First-principles data

At the revPBE+D3 level, stibnite Sb2S3 (Pnma) (remark: the highest of several in any direction) shows a LO phonon at Γ of 327 cm⁻¹.
According to DFT (r2SCAN), intermetallic Nb2Ga (I4/mcm, No. 140) has a shear modulus of 112 GPa, a Young's modulus of 278 GPa, a Poisson ratio of 0.24, a density of 8.30 g/cm³, a hydrostatic bulk modulus of 179 GPa and a universal anisotropy index of 0.19.
According to r2SCAN+rVV10, barium gold antimonide (BaAu4Sb4) (P42/n, No. 86) has a states at the Fermi level of 0.30 per eV per atom.
At the hybrid DFT (HSE06) level, Bi2Ba2O2Te3 (C2/m, No. 12) shows a calculated least direct gap of 1.75 eV, a calculated band gap with spin-orbit coupling of 0.99 eV and a calculated least direct gap with spin-orbit coupling of 0.99 eV.
According to hybrid DFT (HSE06), diffusion of Se-site Cl via Se vacancies in zinc-blende ZnSe (F-43m, No. 216) (q=+3) (remark: The guest and the vacancy have formal charges of one sign, so they may repel, and be kept together only by the definition) has a migration barrier (in all three dimensions) of 1.43 eV and a top of the highest hop in which the guest moves of 0.63 eV.
At the r2SCAN+rVV10 level, AgInTe2 (I-42d) shows a hole mass (in the ab plane) of 0.52 m_e and a hole mass (along c) of 0.38 m_e.
At the r2SCAN+rVV10 level, hexagonal ZrB2(0001) deposited on rhombohedral NaBiO3(0001) shows a shortest distance across of 2.24 Å and an interface dipole of 1.20 eV.
At the hybrid DFT (HSE06) level, U3Pd3Sb4 (I-43d) shows a calculated least direct gap of 1.14 eV.
According to r2SCAN+rVV10, BiCa4SbO (I4mm, No. 107) (absolute temperature 300 K) has a frequency below which heat is carried (50%) of 35 cm-1 and a frequency below which heat is carried (90%) of 229 cm-1.
At the r2SCAN+rVV10 with HSE06 band edges level, ML h-BN in contact with Ti(10-11) shows an electron barrier of 1.97 eV and a hole barrier of 3.65 eV.
According to DFT (LDA), Ti2ZnN (P63/mmc) (+3.38% shear strain between [0001] and [11-20]) has a density of states within about 0.2 eV of the Fermi level of 0.571 states/eV per atom.
At the r2SCAN with HSE06 band edges level, Mg on In's site in ZnInPS (R3m) (in the growth that favours it most) shows a formation energy with Fermi level in mid gap of 0.85 eV.